First-principles data

## ordered In$_{0.25}$Al$_{0.75}$Sb (No. 25), +1.6% uniaxial strain along [100], other dimensions held
vdW-DF2 results
E(ε) − E(0): 1.749 meV per atom
stress along the uniaxial loading direction (positive for tension): 0.995 GPa

## H1 Hg1 I1 (No. 1), two-dimensional (2D) nanosheet, 1 layer
rev-vdW-DF2 results
cleavage energy: 0.09 J/m^2

## Cr3Si-type Mo$_3$Al, +2.25% biaxial strain in the (111) plane
CHGNet 0.3.0 (machine-learned potential) results
atomic volume: 15.8 A^3/atom

## double perovskite LiSm$_2$OsO$_6$ (001), outermost layer half a layer of Sm$_2$O$_2$, subsurface 2 O, LiOs, 2 O, Sm$_2$O$_2$ and 2 O, from the bulk band edges
HSE results
remark: 4f levels left out
surface electron affinity χ: 1.37 eV

## SrB2Se6 (Cmce)
r2SCAN+rVV10 results
electric field gradient V$_{zz}$ at Sr: 4.13 ×10²¹ V/m²
quadrupole asymmetry parameter for strontium: 0.73
Sr quadrupolar coupling magnitude: 30.5 MHz
position of the highest-frequency peak in the strontium NQR spectrum: 4.86 MHz
electric field gradient V$_{zz}$ at B: -0.29 ×10²¹ V/m²
quadrupole asymmetry parameter for boron: 0.93

## ordered Cd$_{0.5}$Zn$_{0.5}$Te (No. 115), conduction electrons
HSE06+SOC results
Seebeck coefficient α for a doping density of 1e+18/cm³ at 900 K: -362 uV/K
Seebeck coefficient α for a doping density of 1e+19/cm³ at 900 K: -180 uV/K
Seebeck coefficient α for a doping density of 1e+20/cm³ at 900 K: -78 uV/K

## Ni5Ir (Cmmm)
r²SCAN results
density of states at the Fermi level: 1.14 per eV per atom

## Ga2 Nb1 V5 (No. 55)
r²SCAN results
shortest V–V distance: 2.54 Å
d$_{NN}$(V–Ga): 2.56 Å
d$_{NN}$(Nb–V): 2.62 Å

## NbV2 (Fd-3m), spin-orbit: if heavy
r2SCAN with the coupling to phonons results
linear specific heat coefficient γ$_{el}$ (r2SCAN, incl. any SOC correction): 34.06 mJ/(mol K²)

## Cl6 Li1 Os1 (No. 148)
SevenNet-0 (machine-learned potential) results
G$_H$: 7.81 GPa
Hill Young's modulus E$_H$: 20.44 GPa
c$_{11}$: 26.02 GPa
c$_{12}$: 11.01 GPa
c$_{13}$: 12.52 GPa
c$_{33}$: 38.95 GPa

## Co5 Fe2 Ti1 (No. 139)
PET-OMat-S (machine-learned potential) results
bulk modulus B: 164 GPa

## Na4UO5 (I4/m)
r²SCAN results
energy separation between the two highest valence bands: 0.07 eV